Calculated properties

At the PBEsol level, VInAsF6 (P3) (remark: without LO-TO splitting) shows a top zone-centre optical mode of 495 cm^-1.
At the r2SCAN+rVV10 level, BaAgInP2 (C2/m, No. 12) shows an E above hull of 99 meV per atom, an energy of cohesion of 3.62 eV/atom and a density ρ of 5.36 g/cm^3.
According to r2SCAN, TiVW2 (Immm, No. 71) has an ω_p of 5.01 eV, a root mean square (RMS) electron velocity on the Fermi surface of 3.93 ×10⁵ m/s, a λ × ρ_0 of 8.47 ×10⁻¹⁶ Ω m², a minimum plasma energy ħω_p of 3.98 eV, a largest principal value of ω_p of 5.91 eV and a product of bulk resistivity and mean free path (ρ_0λ) along the optimal axis of 6.31 ×10⁻¹⁶ Ω m².
At the r2SCAN level, PtTi6N4 (Cmcm, No. 63) shows a Fermi-level DOS including spin-orbit effects of 0.45 per eV per atom and a cohesive energy with SOC of 6.40 eV/atom.
When KI (Fm-3m) is measured, the band gap is 6.2 eV (B1 (NaCl-type)). At the HSE06, corrected for spin-orbit coupling level, rock salt potassium iodide shows a theoretical E_g^dir of 4.53 eV.
At the r2SCAN level, FeNiAs (Pm, No. 6) shows a magnetic moment of 0.00 Bohr magnetons per atom.
According to r2SCAN, Ba4Zn4N (I4/mmm, No. 139) has an EFG V_zz (Ba) of -11.5 ×10²¹ V/m², an EFG asymmetry (Ba) of 0.48, a Ba NQCC (absolute value) of 65.7 MHz, a maximum barium nuclear quadrupole resonance (NQR) frequency of 34.1 MHz, an EFG V_zz (N) of 1.93 ×10²¹ V/m² and an EFG asymmetry (N) of 0.00.
At the r2SCAN level, CaPdZn2 (Pnma, No. 62) shows a Pd–Zn nearest-neighbor distance of 2.56 angstrom and a Ca–Pd nearest-neighbor distance of 2.90 angstrom.
At the r2SCAN with spin–orbit coupling level, mobile electrons in AgZnPO4 (silver zinc phosphate) (P2_1/c, No. 14) shows a (S²σ/τ)_max at T = 300 K of 2.9 ×10¹⁰ W/(m K² s), a (S²σ/τ)_max at T = 600 K of 8.0 ×10¹⁰ W/(m K² s) and a (S²σ/τ)_max at T = 900 K of 14 ×10¹⁰ W/(m K² s).
According to HSE06, Cs2TlMo3F12 (C2/m, No. 12) has a maximum absolute local magnetic moment on Mo (atomic-sphere integration) of 1.70 Bohr magnetons.
At the r2SCAN+rVV10 level, a Pm-3m SrTiO3(110)/Pn-3m SiC2N4(110) junction shows a shortest distance across the interface of 1.61 angstrom and a potential step due to the interface dipole of -0.17 eV.
According to r2SCAN, Ba2SbO4 (I4/mmm, No. 139) has a Fermi-level DOS including spin-orbit effects of 0.09 per eV per atom.
According to r2SCAN, ZrNiAuAl (P6_3mc, No. 186) has a magnitude of m_s(Ni) with SOC of 0.16 Bohr magnetons and a net spin magnetic moment including spin–orbit interaction of 0.25 μB per formula unit.
According to HSE06, selenium on the tantalum site in a-O71.43Ta28.57 (mean over sites) (remark: this method missed its lab check; a learned potential made the glass) has a vertical transition level (0 → +1) relative to the valence band maximum of 0.44 eV, a vertical (Franck–Condon) 0 → +1 transition level below the CBM of 4.46 eV, a vertical transition level (0 → -1) relative to the valence band maximum of 3.04 eV, a vertical (Franck–Condon) 0 → -1 transition level below the CBM of 1.85 eV, a vertical transition level (-1 → 0) relative to the valence band maximum of 0.30 eV and a vertical (Franck–Condon) -1 → 0 transition level below the CBM of 4.58 eV.
At the r2SCAN+rVV10 level, BaLaAuSe2S (Cmcm, No. 63) shows an Au–S nearest-neighbor distance of 2.60 angstrom, an Au–Se nearest-neighbor distance of 2.62 angstrom, a La–S nearest-neighbor distance of 2.89 angstrom and a Ba–S nearest-neighbor distance of 3.15 angstrom.
According to r2SCAN, Sc3Zn5 (I4/mmm, No. 139) has a lightness (L*) of 75, a CIELAB a* (+ red, − green) of 2, a CIE 1976 b* coordinate of -1 and a chroma in the CIE L*a*b* colour space of 2.